Simulation summary

ordered Hf₀.₅Zr₀.₅Se₁.₅S₁.₅ in Pm, no. 6 by r2SCAN+rVV10 => unit cell volume 175.9 Å³, number of atoms in the cell 8, volume per atom 21.99 Å³
Au₃Ba₄ in P1̄, no. 2 by r²SCAN => unit cell volume 296.6 Å³, number of atoms in the cell 7
Mn₆Si in R3̄m, no. 166 by r2SCAN+rVV10 (remark: doubtful: the run may have ended in a false, metastable or unconverged electronic or spin state) => cell volume (hexagonal axes) 298.7 Å³, number of atoms in the cell 21
ZrTi3C2 in P-3m1 by r²SCAN => unit-cell volume 172.4 Å³, number of formula units Z 2